First-principles data

[PET-OMat-S (machine-learned potential)] NbAu3 [P4/nmm] (remark: without LO-TO splitting): highest phonon wavenumber at q = 0 (without LO–TO splitting) = 189 cm-1
[MACE-MPA-0 (machine-learned potential)] Ge3Si6C [Cm] (remark: without LO-TO splitting): highest phonon wavenumber at q = 0 (without LO–TO splitting) = 477 cm-1
[HSE06] Ga₄AsPSb₂ [I4̄], uniaxial strain ∥ [100]: +1.5%, transverse dimensions constant (remark: without LO-TO splitting): highest phonon wavenumber at q = 0 (without LO–TO splitting) = 338 cm-1
[r2SCAN] Zn₂InSbO₆ [R3] (remark: without LO-TO splitting): highest phonon wavenumber at q = 0 (without LO–TO splitting) = 701 cm-1
[PBEsol] MoPt₂ [Immm], (100) biaxial strain, ε = +0.8% (remark: without LO-TO splitting): highest phonon wavenumber at q = 0 (without LO–TO splitting) = 180 cm-1
[PBEsol] AgAlSiSe₄ [I4̄], [001] axis strained uniaxially by +2% (remark: without LO-TO splitting): highest phonon wavenumber at q = 0 (without LO–TO splitting) = 416 cm-1
[PET-OMat-S (machine-learned potential)] Co₄ZnGa₃ [P4/mmm] (remark: without LO-TO splitting): highest phonon wavenumber at q = 0 (without LO–TO splitting) = 257 cm-1
[r2SCAN+rVV10] Ba₆ZrS₈ [Fm3̄m] (remark: without LO-TO splitting): highest phonon wavenumber at q = 0 (without LO–TO splitting) = 288 cm-1